Calculations on orthorhombic Sr2ZnAsP [Cmc2_1, no. 36] (at T = 300 K) with r²SCAN+rVV10 yield a κ_L,a of 2.6 W m-1 K-1, a lattice contribution to the b-axis thermal conductivity of 0.89 W m-1 K-1 and a LTC along the c-axis of 1.6 W m-1 K-1.